Q: What does PET-MAD-S 1.6 (machine-learned potential) give for In3BP2As2 (space group Cm)?
A: The cell volume V (16 atoms) is 364.7 Å³.

Task: estimate the PBEsol result for BaCuPbO4 (space group I4mm, tetragonal).
Answer: cell volume V 191.7 Å³ and number of formula units Z 2

Task: estimate the BEEF-vdW result for LiScAu (space group Cmcm, orthorhombic).
Answer: cell volume V 227.4 Å³ and number of atoms in the cell 12

Q: What does r2SCAN give for Nb3N4 (space group C2/m, monoclinic)?
A: The cell volume V is 965.2 Å³, the number of atoms in the cell is 84 and the volume per atom is 11.49 Å³.

Task: estimate the PBEsol result for Ag2TaPO6 (space group C2/m, monoclinic).
Answer: cell volume V 534.9 Å³ and number of formula units Z 4

Task: estimate the PBE result for L21 YAg2In.
Answer: cell volume V (Z = 4) 344.3 Å³

Task: estimate the PET-OMat-S (machine-learned potential) result for SnSeS (space group Imma, orthorhombic).
Answer: cell volume V (24 atoms) 625.1 Å³ and volume per atom 26.04 Å³

Task: estimate the PBEsol result for Ti2SnO6 (space group C222, orthorhombic).
Answer: cell volume V 375.1 Å³ and number of atoms in the cell 18

Task: estimate the r2SCAN result for SrRu2GeAs (space group I4mm, tetragonal).
Answer: cell volume V (10 atoms) 192.2 Å³

Task: estimate the MACE-MPA-0 (machine-learned potential) result for MnTe (manganese telluride) (space group F-43m, cubic) (remark: not the ground state).
Answer: cell volume V 264.6 Å³ and number of atoms in the cell 8

Q: What does r2SCAN give for RhPtBi3Sb (space group Cm, monoclinic)?
A: The cell volume V is 303.7 Å³ and the number of formula units Z is 2.

Q: What does LAK give for RbLiZrF6 (space group P312, trigonal)?
A: The cell volume V (Z = 1) is 151.3 Å³ and the volume per atom is 16.81 Å³.

Q: What does PBE give for InAlSb2 (space group R3m, rhombohedral)?
A: The cell volume V (hexagonal axes) is 398.7 Å³ and the number of formula units Z is 3.

Q: What does PET-OMAD-S (machine-learned potential) give for SrCuSeF (space group P4/nmm, tetragonal)?
A: The cell volume V (8 atoms) is 140.4 Å³.

Q: What does HSE06 give for Ti4C3O (space group Cmmm, orthorhombic)?
A: The cell volume V (Z = 2) is 157.7 Å³.

Task: estimate the r2SCAN result for Ta5Ru6Cu (space group Immm).
Answer: cell volume V (Z = 2) 364.6 Å³

Q: What does PBEsol give for Mo6ZnSi (space group Pm-3, cubic)?
A: The cell volume V is 116.1 Å³ and the number of formula units Z is 1.

Task: estimate the GFN1-xTB (tight binding) result for GeC (germanium carbide) (space group P6_3/mmc, hexagonal) (remark: doubtful: it relaxed to a cell whose proportions differ from the given one's by over 8%).
Answer: cell volume V 82.61 Å³ and number of atoms in the cell 4

Task: estimate the r2SCAN result for FeGaSi (space group I4mm).
Answer: cell volume V (6 atoms) 73.98 Å³

Q: What does r²SCAN+rVV10 give for C19H15NOS2 (space group P21)?
A: The cell volume V is 771.4 Å³, the number of formula units Z is 2 and the volume per atom is 10.15 Å³.

Q: What does PBEsol give for Co3CuInSb (space group P3m1, trigonal)?
A: The cell volume V (6 atoms) is 79.87 Å³.

Q: What does r²SCAN+D3(BJ)-ATM give for Hf2CN (space group I4_1/amd, tetragonal)?
A: The cell volume V is 191.7 Å³ and the number of formula units Z is 4.

Q: What does r²SCAN+rVV10 give for Cd2ZnTe3 (space group I-4m2, tetragonal)?
A: The cell volume V is 389.5 Å³ and the number of atoms in the cell is 12.

Q: What does r2SCAN give for Ca2Pd3PtAs3 (space group Imm2, orthorhombic)?
A: The cell volume V is 355.0 Å³ and the number of atoms in the cell is 18.